Compound; Space group; Functional; CIELAB lightness L*; Colour parameter a*; Colour coordinate b*; CIELAB chroma C*
TaWIr2; Pmmm, No. 47; r2SCAN; 78; -3; -4; 4
ZnIn2Ga8; P4/mmm, No. 123; r2SCAN; 94; 1; -1; 2
SrPtSnGe2; I4mm; r2SCAN; 76; 0.00; 1; 1
HfNi2B2; I4/mmm, No. 139; r2SCAN; 80; 1; 10; 10